DFT results

formula, symmetry, method, result
PbBi4Te7, P-3m1, r²SCAN+rVV10, 6s orbital population per Pb atom (occupied states) 1.9; centroid of the occupied Pb 6s PDOS (E_VBM = 0) -7.73 eV; 6p orbital population per Pb atom (occupied states) 1.8; 6s orbital population per Bi atom (occupied states) 2.0; centroid of the occupied Bi 6s PDOS (E_VBM = 0) -10.88 eV; 6p orbital population per Bi atom (occupied states) 2.6
Ba2Ag2In, P4/mbm, r2SCAN, 5p orbital population per In atom (occupied states) 2.8; In 5p-band center vs. EF (occupied states) -1.12 eV
CaPd2Sb2, I4/mmm, r2SCAN, 4d orbital population per Pd atom (occupied states) 9.4; Pd 4d-band center vs. EF (occupied states) -3.32 eV; 5s orbital population per Sb atom (occupied states) 1.6; Sb 5s-band center vs. EF (occupied states) -10.04 eV; 5p orbital population per Sb atom (occupied states) 3.7; Sb 5p-band center vs. EF (occupied states) -3.65 eV
Nb3Se3S, P63/m, r2SCAN, 4d orbital population per Nb atom (occupied states) 4.2; Nb 4d-band center vs. EF (occupied states) -2.84 eV; 4p orbital population per Se atom (occupied states) 4.3; Se 4p-band center vs. EF (occupied states) -3.81 eV; 3p orbital population per S atom (occupied states) 4.5; S 3p-band center vs. EF (occupied states) -5.25 eV
SnNb2O6, C2/c, r2SCAN, 5s orbital population per Sn atom (occupied states) 1.6; centroid of the occupied Sn 5s PDOS (E_VBM = 0) -3.69 eV; 5p orbital population per Sn atom (occupied states) 1.0; centroid of the occupied Sn 5p PDOS (E_VBM = 0) -3.42 eV; 4d orbital population per Nb atom (occupied states) 2.5; centroid of the occupied Nb 4d PDOS (E_VBM = 0) -4.94 eV
La2Sb5, P21/m, r²SCAN+rVV10, 5d orbital population per La atom (occupied states) 2.1; La 5d-band center vs. EF (occupied states) -2.51 eV; 4f orbital population per La atom (occupied states) 0.2; La 4f-band center vs. EF (occupied states) -1.52 eV; 5s orbital population per Sb atom (occupied states) 1.6; Sb 5s-band center vs. EF (occupied states) -9.16 eV
Ni4Pt2Ge, P1, r2SCAN, 3d orbital population per Ni atom (occupied states) 8.8; Ni 3d-band center vs. EF (occupied states) -2.02 eV; 5d orbital population per Pt atom (occupied states) 9.0; Pt 5d-band center vs. EF (occupied states) -3.91 eV; 4s orbital population per Ge atom (occupied states) 1.5; Ge 4s-band center vs. EF (occupied states) -9.85 eV
Ag2ZrTeO6, Fm-3m, r2SCAN, 5p orbital population per Te atom (occupied states) 1.2; centroid of the occupied Te 5p PDOS (E_VBM = 0) -6.00 eV; 2p orbital population per O atom (occupied states) 5.0; centroid of the occupied O 2p PDOS (E_VBM = 0) -2.74 eV